Within PBEsol+SOC, Hf3Sn (Pm-3m) (on the lattice of Ti3Sn) is found to have a lowest optical phonon at the zone centre (negative if imaginary) of 158.9 cm⁻¹.

triclinic MoSrN3 (P1) was studied in r²SCAN, where its electron mass (at 18° from the normal to the bc plane) equals 0.59 m_e, its electron mass (at 10° from [1−1−1]) equals 1.2 m_e and its electron mass (at 12° from [01−1]) equals 22 m_e.